Computed values

- Ba2Ag2In [P4/mbm, #127]: DFT-r2SCAN DOS(EF) 0.75 per eV per atom
- FeB-type HfSi [Pnma]: DFT-r2SCAN DOS(EF) 0.19 per eV per atom
- Tm2Mn12P7 [P-6]: DFT-r2SCAN DOS(EF) 0.55 per eV per atom
- Ba2PtAs2 [C2/m, #12]: r²SCAN+rVV10 DOS(EF) 0.40 per eV per atom
- Sn2AsSe4 [Cc]: r²SCAN+rVV10 DOS(EF) 0.12 per eV per atom
- La3Rh3Sn [Cmcm, #63]: DFT-r2SCAN DOS(EF) 0.84 per eV per atom
- Sc2MgRh5B2 [P4/mbm]: DFT-r2SCAN DOS(EF) 0.39 per eV per atom
- AgNi2O4 [R-3m, #166]: r²SCAN+U DOS(EF) 0.42 per eV per atom
- Y6AsP2Se3 [C2/m, #12]: DFT-r2SCAN DOS(EF) 0.33 per eV per atom
- Ag4Zn3Ga [P4/mmm, #123]: DFT-r2SCAN DOS(EF) 0.22 per eV per atom
- NbCrNi6 [Pmm2, #25]: DFT-r2SCAN DOS(EF) 0.69 per eV per atom
- Zr4NS [I41md, #109]: DFT-r2SCAN DOS(EF) 0.53 per eV per atom
- ErZnIn [P63/mmc, #194]: DFT-r2SCAN DOS(EF) 0.59 per eV per atom
- Sr2Ni3Sn5 [Ibam, #72]: DFT-r2SCAN DOS(EF) 0.42 per eV per atom
- Ba4S3 [R-3m, #166]: r²SCAN+rVV10 DOS(EF) 0.29 per eV per atom
- MgVPd4 [P4/mmm, #123]: DFT-r2SCAN DOS(EF) 0.72 per eV per atom